DFT results

MgCrF$_{6}$ in #149
functional: r²SCAN+U shifted to the HSE06 gap
direct optical absorption onset E$_{onset}$ at 1 μm⁻¹: 3.21 eV
calculated energy difference ΔE (absorption onset minus band gap): 0.08 eV
direct optical absorption onset E$_{onset}$ at 10 μm⁻¹: 4.74 eV
absorption coefficient at 589 nm from direct transitions: 0.00 per μm
ideal solar cell efficiency η (thickness L = 0.5 μm, direct absorption): 1.5 %

CsLi(NH$_{2}$)$_{2}$ in #180
functional: DFT-r2SCAN
Cs 5p electron count per atom (filled states): 5.9
band center ε_5p − E$_{VBM}$ of occupied Cs states: -8.19 eV
N 2p electron count per atom (filled states): 4.5
band center ε_2p − E$_{VBM}$ of occupied N states: -2.50 eV
H 1s electron count per atom (filled states): 0.4
band center ε_1s − E$_{VBM}$ of occupied H states: -5.69 eV

BaNbSbO$_{6}$ in #163
functional: r²SCAN shifted to the HSE06 gap
static refractive index n(0): 1.91
electronic part of the relative permittivity (ε$_{el}$): 3.64
RI at 589 nm: 1.95
optical birefringence (λ → ∞): 0.084
birefringence at 589 nm: 0.094
ν$_{d}$: 32

Ti$_{2}$AuGa in #65
functional: DFT-r2SCAN
average Bader charge of Ti: 1.19 e
average Bader charge of Au: -1.57 e
average Bader charge of Ga: -0.81 e

Ta$_{6}$Mo$_{5}$Co in #71
functional: DFT-r2SCAN
magnitude of the Co spin magnetic moment with spin-orbit coupling: 1.24 μ_B

Ti$_{2}$Br$_{3}$ClI$_{2}$ in #6
functional: HSE06+D3
shortest I–neighbor distance in the first coordination shell: 2.716 angstrom
distance from iodine to the furthest atom in its first coordination sphere: 2.824 angstrom

bismuth nickelate (BiNiO$_{3}$) in #146
functional: r²SCAN+U and HSE06
largest thickness-shear coupling k²: 1.1 %
maximum effective transverse piezoelectric coefficient e$_{31}$,f: 0.74 C/m²
maximum piezoelectric energy-harvesting figure of merit (FOM): 3.2 GPa

TaMn$_{2}$Ni$_{9}$ in #123
functional: DFT-r2SCAN
Ta magnetic moment: -0.06 μ_B
Mn magnetic moment: 3.67 μ_B